Calculated properties

| Formula | Case | Functional | Remark | Transition level above valence band (+1/0) [eV] | Transition level below conduction band (+1/0) [eV] | Transition level above valence band (0/-1) [eV] | Transition level below conduction band (0/-1) [eV] | Transition level above valence band (+1/-1) [eV] | Transition level below conduction band (+1/-1) [eV] |
|---|---|---|---|---|---|---|---|---|---|
| amorphous TiO2 | interstitial Br, mean over sites | HSE06 | this method failed its lab check; a learned potential made the glass | 3.20 | 1.04 | 1.89 | 2.35 | 2.55 | 1.70 |